| Compound | Space group | Functional | Remark | Result |
|---|---|---|---|---|
| orthorhombic Hf$_7$TiN$_4$ | Imm2 | GGA-PBEsol | - | unit-cell volume (24 atoms) 353.4 Å³; volume per atom 14.73 Å³ |
| rhombohedral Na$_2$Au$_2$In | R$\bar{3}$m | r²SCAN | - | unit-cell volume (hexagonal axes) 308.7 Å³; number of atoms in the cell 15 |
| orthorhombic Ir$_2$PdAl$_8$ | Immm | r²SCAN | - | unit-cell volume (Z = 2) 331.8 Å³ |
| tetragonal Ag$_{16}$Mg$_7$CdO$_{32}$ | I$\bar{4}$ | HSE | - | unit-cell volume 1300 Å³; number of formula units Z 2 |
| hexagonal NbReS$_2$Se$_2$ | P$\bar{6}$m2 | rev-vdW-DF2 | - | unit-cell volume (6 atoms) 118.9 Å³ |
| monoclinic Ba$_4$PO | P2/m | MACE-MPA-0 (machine-learned potential) | - | unit-cell volume (6 atoms) 243.7 Å³; volume per atom 40.61 Å³ |
| cubic Cr$_3$Ir | Pm$\bar{3}$n | r²SCAN+D4 | - | unit-cell volume 103.7 Å³; number of formula units Z 2 |
| orthorhombic Sr$_3$AcSb$_2$N | Immm | r²SCAN+rVV10 | - | unit-cell volume 446.9 Å³; number of atoms in the cell 14 |
| tetragonal ErSF | P4/nmm | GGA-PBEsol | not the ground state | unit-cell volume (6 atoms) 93.43 Å³ |
| rhombohedral AgFeO$_2$ | R$\bar{3}$m | PET-OMat-S (machine-learned potential) | - | unit-cell volume (hexagonal axes) 142.0 Å³; number of formula units Z 3 |
| tetragonal Cu$_2$InAlTe$_4$ | I$\bar{4}$ | HSE | - | unit-cell volume 465.6 Å³; number of atoms in the cell 16 |
| B2 AlNi | Pm$\bar{3}$m | r²SCAN | - | unit-cell volume (2 atoms) 23.54 Å³; volume per atom 11.77 Å³ |
| InCr5S8 | C2/m | r²SCAN | - | unit-cell volume 516.0 Å³; number of atoms in the cell 28 |
| Cu4CdSn | P63mc | r²SCAN | - | unit-cell volume 175.6 Å³; number of formula units Z 2 |
| monoclinic Li$_4$AuI$_2$Cl | P2/m | PBEsol+D3 | - | unit-cell volume (8 atoms) 164.4 Å³ |
| cubic La$_3$CAs | Pm$\bar{3}$m | r²SCAN | - | unit-cell volume (5 atoms) 132.9 Å³; volume per atom 26.57 Å³ |
| KLi2Bi | Fm-3m | HSE06+D3 | - | unit-cell volume (Z = 4) 351.8 Å³ |
| monoclinic Y$_5$AsP$_3$ | Cm | HSE | - | unit-cell volume (Z = 2) 451.1 Å³; volume per atom 25.06 Å³ |
| trigonal Ta$_2$CrC$_3$ | P$\bar{3}$m1 | PET-OMat-S (machine-learned potential) | - | unit-cell volume (6 atoms) 62.59 Å³ |
| tetragonal ScAu$_4$ | I4/m | HSE | - | unit-cell volume 177.3 Å³; number of atoms in the cell 10; volume per atom 17.73 Å³ |
| RhAgCu2 | Pmm2 | GGA-PBEsol | - | unit-cell volume 106.6 Å³; number of atoms in the cell 8 |
| Cr1 Ir6 Ti1 | P4/mmm | rMS-RPBEl | - | unit-cell volume (Z = 1) 110.7 Å³ |
| monoclinic Fe$_2$Nb$_5$VSe$_{20}$ | Pm | r²SCAN+rVV10 | - | unit-cell volume (Z = 1) 610.7 Å³; volume per atom 21.81 Å³ |
| CuPd(NO3)4 | P21 | r²SCAN+U+rVV10 | - | unit-cell volume 465.8 Å³; number of atoms in the cell 36; volume per atom 12.94 Å³ |
| Hf2TiSe6 | R-3 | LDA | - | unit-cell volume (hexagonal axes) 596.3 Å³; number of atoms in the cell 27; volume per atom 22.09 Å³ |
| tetragonal LaRuSn$_3$ | I4mm | vdW-DF-cx | - | unit-cell volume (Z = 2) 251.0 Å³ |
| monoclinic SrAlSiP$_3$ | P2$_1$ | r²SCAN | - | unit-cell volume 280.6 Å³; number of atoms in the cell 12 |
| rhombohedral Cd$_5$S$_2$Se$_2$Te | R3m | PET-OMat-S+D3(BJ) (machine-learned potential) | - | unit-cell volume (hexagonal axes, 30 atoms) 850.7 Å³; volume per atom 28.36 Å³ |
| orthorhombic Y$_4$InTe$_3$ | Cmmm | r²SCAN+rVV10 | - | unit-cell volume 470.1 Å³; number of formula units Z 2 |
| dolomite-type SrB$_2$SnO$_6$ | - | PW91 | - | unit-cell volume (hexagonal axes, Z = 3) 369.2 Å³ |
| triclinic Ti$_4$S$_6$TeSe | P1 | r²SCAN+D3(BJ) | - | unit-cell volume 247.5 Å³; number of formula units Z 1; volume per atom 20.63 Å³ |
| Y2Sc2Ag3Hg5 | P1 | GGA-PBEsol | - | unit-cell volume 252.5 Å³; number of formula units Z 1 |